According to r2SCAN+rVV10, C13H9ClN2O4 in P-1 has a principal EFG component Vzz at the Cl site of 35.2 ×10²¹ V/m², a (Vxx − Vyy)/Vzz at the Cl site of 0.09, a magnitude of e²qQ/h at the Cl site of 69.5 MHz and a highest-frequency Cl NQR line of 34.8 MHz.
At the HSE06 level, Zn3Rb2S4 in Ibam shows a calculated bandgap of 3.83 eV.
At the PBEsol level, a (100)-oriented surface of NiCo2 in I4/mmm (3.7 Å thick film) shows an electronic density of states near the Fermi level (within about 0.2 eV) of 1.333 states/eV per atom, a spin polarisation in the vicinity of the Fermi level of -76.69 % and a largest single-site spin moment (m_max) of 1.868 μ_B.
At the r2SCAN+rVV10 shifted to the HSE06 gap level, C10H14CoN4O8 in P-1 shows a direct absorption onset at α = 1 μm⁻¹ of 3.09 eV, a calculated excess of the optical onset over the energy gap of 0.02 eV, a direct absorption onset at α = 10 μm⁻¹ of 5.66 eV, a direct optical absorption coefficient α at λ = 589 nm of 0.00 per μm and an ideal solar cell efficiency η (thickness L = 0.5 μm, direct absorption) of 3.3 %.
At the r2SCAN+rVV10 level, In2ZnRbBr5 in I4/mcm shows an effective mass of conduction electrons within the a–b plane of 0.48 mₑ and a c-axis electron effective mass of 1.8 mₑ.
According to r²SCAN, NiZr3Si3 in C2/m has a bulk modulus of 159 GPa.
According to r2SCAN with HSE06 band edges, sulfur incorporated on the oxygen sublattice (S_O) in θ-Al2O3 in C2/m (on the 4i (0.16, 0, 0.61) site) (remark: further charges may be stable) has a no-phonon line energy for electron trapping by the defect in charge state +1 of 5.21 eV, a Franck-Condon shift dFC for capture of an electron by a center of charge +1 of 1.20 eV, a mean energy of the phonons coupled to electron capture by a center of charge +1 of 73 meV, a Huang–Rhys factor S (lower bound, electron capture, q = +1) of 16.4 and a vertical emission energy for radiative electron capture by the +1 state of 4.00 eV.
At the r2SCAN+rVV10 level, a rhodium(110)/TiRu(110) junction shows a work of separation per unit area of 5.05 J/m², a shortest interatomic distance across the interface of 2.39 Å and a work function of Rh minus that of TiRu of -0.0236 eV.